First-principles data

HSEsol predicts that CsAgZnTiS4 [P2] has a unit-cell volume of 236.4 Å³, a number of formula units Z of 1 and a volume per atom of 29.55 Å³.

HSE predicts that PrBO3 [C2/c, #15] has a conventional cell volume (Z = 12) of 733.8 Å³ and a volume per atom of 12.23 Å³.

PBEsol+D3(BJ) gives Zn4S3Se [Pm] a unit cell volume of 310.0 Å³ and a number of formula units Z of 2.

r²SCAN predicts that KPa(PO4)2 [P-3, #147] has a unit cell volume (Z = 1) of 197.9 Å³.